Formula & Space group & Functional & Density of states at the Fermi level [per eV per atom] \\
\hline
Ag$_{2}$Pd$_{8}$Ni & C2/m & r2SCAN & 0.83 \\
Nd5Si3C & P63/mcm & r2SCAN & 0.93 \\
InIr$_{2}$Ca$_{2}$Ge$_{3}$ & Cm & r2SCAN & 0.37 \\
GaIrNiLa$_{2}$ & P4/nmm & r2SCAN & 0.69 \\
Co$_{2}$HfSc & P4/mmm & r2SCAN & 0.37 \\
Ni4Rh3 & I4/mmm & r2SCAN & 0.99 \\
ZnIr$_{2}$Ti$_{3}$ & P4/mmm & r2SCAN & 0.88 \\
In$_{2}$HgF$_{2}$ & I4/mmm & r2SCAN & 0.076 \\